Simulation summary

Crystal	Symmetry	System	Method	Remark	Result
alpha-AgGaO2	R-3m	+1.6% uniaxial strain along [0001]	DFT-LDA	-	strain energy 3.789 meV/atom; stress along the uniaxial loading direction (positive for tension) 6.748 GPa
cubic hafnium(IV) nitride	I-43d	+3% strain along [110], no Poisson relaxation	PET-OMAD-S (machine-learned potential)	-	strain energy 10.70 meV/atom; stress along the uniaxial loading direction (positive for tension) 9.835 GPa
calcium hexafluorotitanate	Fm-3m	biaxially strained by +2% in the (001) plane, cell otherwise fixed	PET-MAD-S 1.6 (machine-learned potential)	-	strain energy 7.459 meV/atom; average of the two in-plane principal stresses (tension taken as positive) 3.182 GPa
Cs2KRbAu4Se4	Imm2	-2% uniaxial strain along [100]	MACE-MPA-0 (machine-learned potential)	doubtful: it relaxed to a cell whose proportions differ from the given one's by over 8%	strain energy 1.842 meV/atom; stress along the uniaxial loading direction (positive for tension) -0.806 GPa
NaCuC2	P4/mmm	(110) in-plane biaxial strain of -1%	r2SCAN+D4	-	strain energy 2.787 meV/atom; average of the two in-plane principal stresses (tension taken as positive) -2.727 GPa
Sn6Ge5Si	P3m1	biaxially strained by -2.4% in the (0001) plane, cell otherwise fixed	r2SCAN meta-GGA	doubtful	strain energy 14.28 meV/atom
Rb3BAs2	C2/c	applied [001]–[010] shear of +1.8%	r2SCAN meta-GGA	-	strain energy 0.256 meV/atom; τ 0.133 GPa
B3PAsSb	Cm	-0.8% uniaxial strain along [100]	r2SCAN meta-GGA	-	strain energy 0.973 meV/atom; stress along the uniaxial loading direction (positive for tension) -2.654 GPa
niobium tetratelluride	P4/mcc	(100) in-plane biaxial strain of -1.5%	DFT (PBEsol)	-	strain energy 3.245 meV/atom; average of the two in-plane principal stresses (tension taken as positive) -1.365 GPa
LiNbO3-type zinc metatitanate	R3c	(0001) in-plane biaxial strain of -3%	MACE-MPA-0 (machine-learned potential)	-	strain energy 21.47 meV/atom; average of the two in-plane principal stresses (tension taken as positive) -10.97 GPa
TiSnPtS6	P3m1	(0001) in-plane biaxial strain of +0.8%	rev-vdW-DF2	-	strain energy 1.318 meV/atom; average of the two in-plane principal stresses (tension taken as positive) 1.316 GPa
PdNi2Ga	P4/mmm	(110) in-plane biaxial strain of -1.6%	PET-OMat-S (machine-learned potential)	-	strain energy 5.719 meV/atom; average of the two in-plane principal stresses (tension taken as positive) -4.550 GPa
MoN	P63/mmc	+1.5% uniaxial strain along [0001], other dimensions held	PET-MAD-S 1.6 (machine-learned potential)	-	strain energy 3.632 meV/atom; stress along the uniaxial loading direction (positive for tension) 7.850 GPa
Ba3Sc4O9	R-3	(0001) in-plane biaxial strain of -2%	PET-MAD-S 1.6+D3(BJ) (machine-learned potential)	-	strain energy 10.97 meV/atom; average of the two in-plane principal stresses (tension taken as positive) -6.370 GPa
wurtzite magnesium selenide	-	(0001) in-plane biaxial strain of -1%	DFT (PBEsol)	-	strain energy 1.208 meV/atom; average of the two in-plane principal stresses (tension taken as positive) -0.748 GPa
MgCd2Te3	Cmc2_1	uniaxial [001] strain of -2.25%	TM	-	strain energy 2.624 meV/atom; stress along the uniaxial loading direction (positive for tension) -1.012 GPa
MgZrN2	R-3m	biaxially strained by +2% in the (0001) plane, cell otherwise fixed	MACE-MPA-0+D3(BJ) (machine-learned potential)	-	strain energy 13.64 meV/atom; average of the two in-plane principal stresses (tension taken as positive) 9.294 GPa
rock-salt TiC	Fm-3m	-1.5% uniaxial strain along [001]	MEAM (force field)	-	strain energy 3.858 meV/atom; stress along the uniaxial loading direction (positive for tension) -7.769 GPa
Pt2SeS	Fmmm	uniaxial [100] strain of -1.5%	PET-OMAD-S (machine-learned potential)	-	strain energy 1.528 meV/atom; stress along the uniaxial loading direction (positive for tension) -1.640 GPa
α-mercury sulfide	-	(0001) in-plane biaxial strain of +1%	PET-OMAD-S+D3(BJ) (machine-learned potential)	-	strain energy 0.626 meV/atom; average of the two in-plane principal stresses (tension taken as positive) 0.459 GPa
Mg2SSe	P-4m2	+1.2% uniaxial strain along [001]	r2SCAN meta-GGA	-	strain energy 0.324 meV/atom; stress along the uniaxial loading direction (positive for tension) 0.379 GPa
MgZn2S2Te	Imm2	-2.4% uniaxial strain along [100]	PET-OMAD-S (machine-learned potential)	-	strain energy 3.174 meV/atom; stress along the uniaxial loading direction (positive for tension) -1.856 GPa
Cd2Be4Se3Te3	P3m1	(0001) in-plane biaxial strain of +2.4%	DFT (PBEsol)	-	strain energy 8.224 meV/atom; average of the two in-plane principal stresses (tension taken as positive) 2.382 GPa
CuPN2	I-42d	+2.25% uniaxial strain along [110], other dimensions held	SG4	-	strain energy 4.981 meV/atom; stress along the uniaxial loading direction (positive for tension) 7.655 GPa